DFT results

When CoTi (Pm-3m, No. 221) is calculated with GGA-PBE, the magnetic moment per formula unit is 0.83 μB.
When TlIn7Sb24S48 (Cm, No. 8) is calculated with HSE06+D3, the magnetic moment per formula unit is 0.00 μB.